{"compound": "Fr₃IrF₆", "space_group": "C2/m", "method": "r²SCAN", "conventional cell volume [Å³]": 455.6, "number of formula units Z": 2}
{"compound": "Bi₃InS₆", "space_group": "R3m", "method": "HSE06+D3(BJ)", "conventional cell volume (hexagonal axes) [Å³]": 716.0, "number of formula units Z": 3}
{"compound": "NaLiMgCl4", "space_group": "P2/m", "method": "SCAN+rVV10", "conventional cell volume [Å³]": 145.5, "number of atoms in the cell": 7, "volume per atom [Å³]": 20.79}
{"compound": "Zr₃Au₂Ga", "space_group": "P4/mmm", "method": "GGA-PBEsol", "conventional cell volume [Å³]": 111.3, "number of atoms in the cell": 6}
{"compound": "GaAlN₂", "space_group": "R3̄m", "method": "PET-OMAD-S (machine-learned potential)", "conventional cell volume (hexagonal axes) [Å³]": 106.2, "number of formula units Z": 3}
{"compound": "AlWCO", "space_group": "P3m1", "method": "GGA-PBE", "conventional cell volume [Å³]": 47.52, "number of formula units Z": 1}
{"compound": "MgNb2Ir2Zn3", "space_group": "I-42d", "method": "r²SCAN", "conventional cell volume [Å³]": 482.2, "number of formula units Z": 4, "volume per atom [Å³]": 15.07}
{"compound": "CoNi5", "space_group": "P4/mmm", "method": "EAM (force field)", "conventional cell volume (6 atoms) [Å³]": 65.64}